DFT results

[rVV10] GeSbTe₃ (R3m): lowest optical phonon at the zone centre (negative if imaginary) = 37.91 cm⁻¹
[PET-MAD-S 1.6 (machine-learned potential)] NbGaN2 (P3m1): lowest optical phonon at the zone centre (negative if imaginary) = 128.8 cm⁻¹
[PET-MAD-S 1.6 (machine-learned potential)] GaAl₃BP₅ (R3m): lowest optical phonon at the zone centre (negative if imaginary) = 70.21 cm⁻¹
[PET-OMAD-S (machine-learned potential)] Rb2MgGeTe4 (I-42m): lowest optical phonon at the zone centre (negative if imaginary) = 43.64 cm⁻¹
[r2SCAN] MgSn₈ (I4/mmm): lowest optical phonon at the zone centre (negative if imaginary) = -34.61 cm⁻¹
[PET-OMat-S+D3(BJ) (machine-learned potential)] ordered Hg₀.₅Cd₀.₅Te (Cm): lowest optical phonon at the zone centre (negative if imaginary) = 13.88 cm⁻¹
[EAM (force field)] WPd₂Ag (P4/mmm): lowest optical phonon at the zone centre (negative if imaginary) = 70.03 cm⁻¹
[r2SCAN] Pb₃SnS₄ (C2/m), +0.75% (001) biaxial strain: lowest optical phonon at the zone centre (negative if imaginary) = -61.26 cm⁻¹
[HSE06] Ni5Au (P4/mmm) (remark: doubtful: the run may have ended in a false, metastable or unconverged electronic or spin state): lowest optical phonon at the zone centre (negative if imaginary) = -295.5 cm⁻¹
[PBEsol] alpha-iron disilicide: lowest optical phonon at the zone centre (negative if imaginary) = 228.5 cm⁻¹
[r2SCAN] Ga₂BN₂P (Imm2), +1% [001] uniaxial strain: lowest optical phonon at the zone centre (negative if imaginary) = 180.4 cm⁻¹, mean lattice thermal conductivity at 300 K = 80.01 W/(m K), mean lattice thermal conductivity at 300 K with a single isotope of each element = 85.39 W/(m K)
[HSE06] L21 Co₂FeSi, +2.25% biaxial (001) strain at constant perpendicular cell length: lowest optical phonon at the zone centre (negative if imaginary) = 225.9 cm⁻¹